First-principles data

Formula	Symmetry	Method	Remark	Result
Gd2Y2CBr5	C2/m, monoclinic	r²SCAN+rVV10	-	magnetic moment 0.32 μB/formula unit
AgCu2O4	P21/c, monoclinic	r2SCAN	-	net moment per formula unit 0.8 μB
KCdP	P4/nmm, tetragonal	r2SCAN	-	total magnetic moment 0.00 μB/formula unit
Cs2CuNbTe4	Fddd, orthorhombic	r²SCAN+rVV10	-	magnetic moment per formula unit 0.00 μB
Li2MnFe2O5	P1	r2SCAN	-	magnetic moment 0.00 μB/formula unit
Sr2IrRuFe2Ge4	C222, orthorhombic	LDA	another spin order may be lower	total magnetic moment 2.93 μB per formula unit
BaV2SnO6	P4/mmm, tetragonal	TASK	another spin order may be lower	magnetic moment per formula unit 2.0 μB
Be2NI	P-421m, tetragonal	r²SCAN+rVV10	-	net moment per formula unit 0.00 μB
Mo2P4O15	P21, monoclinic	r²SCAN+U	-	magnetic moment per formula unit 0.00 μB
CoPd3	P4/mmm, tetragonal	r2SCAN	-	total magnetic moment per formula unit 3.08 μB
Sr3CuSb2O9	C2/m, monoclinic	r2SCAN	-	net magnetic moment 0.00 μB per formula unit
Rb2CdSiSe4	I-42m, tetragonal	r²SCAN+rVV10	-	net magnetic moment 0.00 μB per formula unit
CuNiV2O7	C2, monoclinic	r2SCAN	-	net magnetic moment 0.00 μB/formula unit
TiAg2Al	P4/mmm, tetragonal	rMS-RPBEl	another spin order may be lower	magnetic moment 1.18 μB per formula unit
GdPaZr6O16	I-4m2, tetragonal	r2SCAN	the magnetic order is undecided	net magnetic moment 7.00 μB per formula unit
TaCrMn	Imma, orthorhombic	PBEsol	other calculations of this phase find no net moment	net magnetic moment 0.75 μB per formula unit
YAg2	I4/mmm, tetragonal	r²SCAN+rVV10	-	total magnetic moment 0.00 μB per formula unit
V6PdGa	Pm-3	AM05	-	total spin moment 0.02 μB/formula unit
H2CoO2	C2/m, monoclinic	LDA+U	-	magnetic moment 0.00 μB per formula unit
CoPt2	I4/mcm, tetragonal	PBE	-	net magnetic moment 2.78 μB per formula unit
Pt2Al	Pnma, orthorhombic	r2SCAN	-	magnetic moment 0.00 μB per formula unit
ScGa3O6	P21/m, monoclinic	r2SCAN	-	total magnetic moment 0.00 μB/formula unit
BaTi2Sb2S	P4/mmm, tetragonal	PBEsol	another spin order may be lower	total magnetic moment 1.67 μB per formula unit
Fe5Ti3O12	P1, triclinic	r²SCAN+U	-	magnetic moment per formula unit 7.0 μB
GeCl2 (germanium(II) chloride)	P-3, trigonal	r²SCAN+rVV10	-	total magnetic moment 0.00 μB/formula unit
BaNi5Sb3	Cmcm, orthorhombic	r2SCAN	-	net magnetic moment 0.00 μB per formula unit
In2Pa2S5	Cmce, orthorhombic	r²SCAN+rVV10	-	net moment per formula unit 2.00 μB
Re3TcC2	Pmn21, orthorhombic	r2SCAN	-	M_tot per f.u. 0.00 μB
ScRuGe	P-62m, hexagonal	r2SCAN	-	M_tot per f.u. 0.00 μB
ZrCoH3 (zirconium cobalt hydride)	Cmcm, orthorhombic	PBE	other calculations of this phase find no net moment	M_tot per f.u. 0.76 μB
LaTi2O5F	Cm, monoclinic	PBEsol	-	total magnetic moment 0.00 μB/formula unit
Sr2LaCoO5	Pmma	HSE06	-	total magnetic moment 0.00 μB per formula unit